Task: estimate the TM result for Y3NiIn2Al3 (P-62m) (remark: doubtful: it includes the strain energy of another functional's geometry).
Answer: formation energy from the elements -0.55 eV per atom

Q: What does r2SCAN with spin–orbit coupling give for free carriers (electrons) in Ba2HfO4 (I4/mmm)?
A: The maximum S²σ/τ at 300 K for abs(S) ≥ 100 μV/K is 3.2 ×10¹⁰ W/(m K² s) and the maximum S²σ/τ at 600 K for abs(S) ≥ 100 μV/K is 24 ×10¹⁰ W/(m K² s).

Q: What does r2SCAN give for spinel ZnGa2O4 (Fd-3m)?
A: The thermal expansion contribution to the band gap temperature coefficient at 300 K is -0.15 meV/K, the band gap shift due to zero-point lattice expansion is -58 meV and the thermal expansion contribution to the band gap renormalization at 300 K (including zero-point expansion) is -81 meV.

Task: estimate the r2SCAN+rVV10 result for Rb3La2AcSe6 (C2/m).
Answer: shortest La–Se distance 3.04 Å, shortest Ac–Se distance 3.11 Å and shortest Rb–Se distance 3.43 Å

Q: What does r2SCAN with HSE06 band edges give for an O substitutional on N (ON) in phenacite-type Ge3N4 (on the 2c lattice site with fractional coordinates 1/3, 2/3, 0.25)?
A: The zero-phonon line energy E_ZPL for capture of a hole by the defect with charge -1 is 2.45 eV, the dFC (hole capture, initial charge state -1) is 0.88 eV, the average phonon energy for hole capture in charge state -1 is 54 meV, the lower bound on the Huang–Rhys factor S for hole capture in charge state -1 is 16.2, the ΔEb (classical, nonradiative hole capture, q = -1) is 0.70 eV and the luminescence band maximum for radiative capture of a hole by the defect with charge -1 is 1.57 eV.

Task: estimate the r2SCAN result for Hf2TiPd4As4 (Pm).
Answer: formation energy from the elements -0.80 eV per atom

Task: estimate the r2SCAN result for KIO2F2 (Pca2_1).
Answer: maximum thickness-shear-mode (TSM) coupling coefficient k² 5.8 %, maximum e31,f of a clamped film 0.21 C/m2 and maximum energy harvesting figure of merit 0.77 GPa

Q: What does HSE06 with spin–orbit coupling give for free carriers (electrons) in NaLiSe (Pnma)?
A: The thermoelectric power (TEP) at 900 K with doping of 1e+18 per cubic centimetre is -458 μV/K, the thermoelectric power (TEP) at 900 K with doping of 1e+19 per cubic centimetre is -265 μV/K and the thermoelectric power (TEP) at 900 K with doping of 1e+20 per cubic centimetre is -102 μV/K.

Q: What does r2SCAN+U+rVV10 shifted to the HSE06 gap give for NiRh2F12 (P-1)?
A: The refractive index at 589 nm in a direction 31° from the b axis is 1.98, the refractive index at 589 nm at 28° to the c axis is 2.64 and the index of refraction at 41° to the a-axis for a wavelength of 589 nm is 2.05.

Task: estimate the r2SCAN result for Cs2RuO4 (Pnma).
Answer: electron effective mass m* 25.00 m_e

Task: estimate the r2SCAN+rVV10 result for a (20-1)-oriented ordered CuInTe1.5S0.5 surface (C2) (Te-terminated, with In, Te and In beneath, from the bulk band edges).
Answer: surface electron affinity 4.40 eV

Q: What does r2SCAN+rVV10 give for Sr(OH)Br·4H2O (P-1)?
A: The O 2p electron count per atom (filled states) is 5.1, the O 2p-band center vs. VBM (occupied states) is -3.66 eV, the H 1s electron count per atom (filled states) is 0.4, the H 1s-band center vs. VBM (occupied states) is -6.63 eV, the Br 4p electron count per atom (filled states) is 5.7 and the Br 4p-band center vs. VBM (occupied states) is -0.54 eV.

Q: What does r2SCAN give for 119Sn Mössbauer spectroscopy of La4PdSn3 (Pmm2)?
A: The average isomer shift relative to CaSnO3 or SnO2 is 1.94 mm/s.

Q: What does r2SCAN+rVV10 give for Ta3S2 (I4/mmm)?
A: The ħω_p is 4.62 eV, the root mean square (RMS) electron velocity on the Fermi surface is 6.28 ×10⁵ m/s, the ρ·λ is 15.1 ×10⁻¹⁶ Ω m², the ωp,min is 2.02 eV, the largest intraband plasma frequency is 5.47 eV and the resistivity–mean free path product along the best axis is 10.9 ×10⁻¹⁶ Ω m².

Q: What does r2SCAN+U give for BaNiCo2F8 (P-1)?
A: The electron effective mass mn* (density of states) is 2.1 m_e, the conduction band effective density of states Nc at 300 K is 7.8e+19 per cm³, the ΔE to next CB (same spin) is 0.13 eV, the hole density-of-states effective mass is 18 m_e, the effective density of states in the valence band at 300 K is 2e+21 per cm³ and the splitting between the top valence band and the next same-spin band is 0.00 eV.

Task: estimate the r2SCAN result for the (111) surface of Nb3Fe20B6 (Fm-3m).
Answer: WF 4.29 eV